Crystal & Space group & System & Functional & Remark & Result \\
\hline
orthorhombic lutetium tungsten oxide Lu$_2$WO$_6$ & P2$_1$2$_1$2$_1$ & Nb-on-W substitution & r2SCAN with HSE06 band edges & - & (0/−) defect level above the top of the valence band 1.27 eV; (0/−) defect level below the bottom of the conduction band 3.70 eV \\
monoclinic Cu$_2$HgSiSe$_3$S & Cm & vacancy on the Cu sublattice & HSE06 & - & (0/−) defect level above the top of the valence band 0.05 eV; (0/−) defect level below the bottom of the conduction band 1.03 eV \\
tetragonal intermetallic La$_{10}$Ag$_8$ZnCu & I4/mmm & - & r2SCAN+SOC & - & DOS near E$_F$ (about ±0.4 eV) 0.967 states/eV per atom \\
(100) tetragonal rubidium praseodymium telluride RbPrTe$_4$ surface & P4/nbm & 2 Te termination above RbPr, from the bulk band edges & HSE06 & 4f levels left out & surface electron affinity χ 3.53 eV \\
In2Se & P-3m1 & - & HSE06 & - & calculated band gap with SOC 0.00 eV \\
monoclinic BeGeAsP & Cc & hole-type charge carriers & r2SCAN + SOC & The undoped crystal's own electrons and holes change the coefficient by 10 μV/K or more up to 10¹⁸ per cm³ at 900 K, and the second set's often at heavier doping and lower temperature too. Those values hang on the gap, and on giving electrons and holes the same relaxation time. r2SCAN usually makes a gap too narrow. HSE06 gives these bands a gap of 1.33 eV & maximum power factor divided by relaxation time at 300 K 9.8 ×10¹⁰ W/(m K² s); maximum power factor divided by relaxation time at 600 K 34 ×10¹⁰ W/(m K² s); maximum power factor divided by relaxation time at 900 K 64 ×10¹⁰ W/(m K² s) \\
Ni2B3 & P63/mmc & - & MACE-MPA-0 (machine-learned potential) & doubtful: it relaxed to a cell whose proportions differ from the given one's by over 8% & wavenumber of the lowest-lying optical phonon at the Brillouin zone centre (negative if imaginary) 116.0 cm^-1 \\
orthorhombic intermetallic Sr$_6$Ca$_3$Ir & Cmcm & - & r2SCAN & - & ρλ product along the least favorable axis 39.2 ×10⁻¹⁶ Ω m² \\